Experiment gives CsSnCl3 (monoclinic, P21/c) a density of 3.46 g/cm³ (single crystal, X-ray density). We ran r²SCAN+rVV10 on cubic CsSnCl3 (space group Pm-3m) and found that its energy above the hull (EAH) is 27 meV/atom, its cohesive energy of the solid is 3.33 eV atom⁻¹, its mass density is 3.53 g/cm³ and its formation enthalpy with spin-orbit coupling is -1.691 eV atom⁻¹. We ran r²SCAN+rVV10 on K3LiNp2S6 (space group C2/m) and found that its energy above the hull (EAH) is 1 meV/atom, its cohesive energy of the solid is 4.48 eV atom⁻¹, its mass density is 4.31 g/cm³ and its formation enthalpy with spin-orbit coupling is -1.749 eV atom⁻¹. We ran r²SCAN+rVV10 on C14H14Br2NbO4 (space group C2/c) and found that its energy above the hull (EAH) is 233 meV/atom, its cohesive energy of the solid is 4.96 eV atom⁻¹ and its mass density is 2.26 g/cm³. We ran r²SCAN+rVV10 on CsTlHgBr4 (space group P21/m) and found that its energy above the hull (EAH) is 23 meV/atom, its cohesive energy of the solid is 2.50 eV atom⁻¹, its mass density is 5.74 g/cm³ and its formation enthalpy with spin-orbit coupling is -1.075 eV atom⁻¹. We ran r²SCAN+rVV10 on CdSn2S3 (space group Imm2) and found that its energy above the hull (EAH) is 79 meV/atom, its cohesive energy of the solid is 3.45 eV atom⁻¹, its mass density is 4.93 g/cm³ and its formation enthalpy with spin-orbit coupling is -0.523 eV atom⁻¹. We ran r2SCAN on CaBeB2O5 (space group P21/c) and found that its energy above the hull (EAH) is 0.0 meV/atom, its cohesive energy of the solid is 6.55 eV atom⁻¹ and its mass density is 3.06 g/cm³. In experiments on K2Cu(CO3)2 (Fdd2), the density is 2.79 g/cm³ (single crystal). We ran r2SCAN on K2Cu(CO3)2 (space group Fdd2) and found that its energy above the hull (EAH) is 0.0 meV/atom, its cohesive energy of the solid is 5.06 eV atom⁻¹ and its mass density is 2.82 g/cm³. We ran r2SCAN on RbLiSO3·2H2O (space group Cm) and found that its energy above the hull (EAH) is 47 meV/atom, its cohesive energy of the solid is 3.87 eV atom⁻¹ and its mass density is 2.43 g/cm³. When ScVO2Cl2 (space group Pmm2) is calculated with r²SCAN+U+rVV10, the energy above the hull (EAH) is 28 meV/atom and the mass density is 3.16 g/cm³. We ran r2SCAN on AuRhTeO6 (space group P-31c) and found that its energy above the hull (EAH) is 105 meV/atom, its cohesive energy of the solid is 3.78 eV atom⁻¹, its mass density is 8.11 g/cm³ and its formation enthalpy with spin-orbit coupling is -0.653 eV atom⁻¹. When RbBiMnCl6 (space group P-31c) is calculated with r²SCAN+U+rVV10, the energy above the hull (EAH) is 23 meV/atom, the mass density is 3.30 g/cm³ and the formation enthalpy with spin-orbit coupling is -1.519 eV atom⁻¹. When Li4Mn2Ti3V3O16 (space group P1) is calculated with r²SCAN+U, the energy above the hull (EAH) is 46 meV/atom and the mass density is 3.90 g/cm³.